Simulation summary

Within PBE, ScGeSbTe4 (space group No. 67) is found to have a conventional cell volume of 865.7 Å³ and a number of atoms in the cell of 28.
Within PET-OMAD-S (machine-learned potential), orthorhombic PdSi is found to have a unit cell volume (Z = 4) of 116.2 Å³.
WS2O (space group No. 67) was studied in PBEsol, where its conventional cell volume (Z = 4) equals 364.5 Å³ and its volume per atom equals 22.78 Å³.
ZnZrF6 (space group R-3) was studied in SevenNet-l3i5 (machine-learned potential) (remark: doubtful), where its cell volume V (hexagonal axes) equals 410.8 Å³, its number of formula units Z equals 3 and its volume per atom equals 17.12 Å³.
Mg2Pb2PAs3 (space group No. 5) was studied in optB86b-vdW, where its unit cell volume equals 463.2 Å³ and its number of formula units Z equals 2.
InGaTeS (space group R3m) was studied in PBE+D3(BJ), where its volume of the unit cell (hexagonal axes) equals 333.9 Å³ and its number of formula units Z equals 3.
Within r2SCAN, Th2O2SeS (space group No. 99) is found to have a cell volume V of 111.4 Å³ and a number of atoms in the cell of 6.
CdSnS2 (space group No. 123) was studied in optB88-vdW, where its unit cell volume equals 90.80 Å³ and its number of atoms in the cell equals 4.